{"compound": "SnPd2Ca", "space_group": "R-3m", "method": "r2SCAN", "calculated band gap with spin-orbit coupling [eV]": 0.00}
{"compound": "Sn4AuIr3La2", "space_group": "P-4m2", "method": "r2SCAN", "calculated band gap with spin-orbit coupling [eV]": 0.00}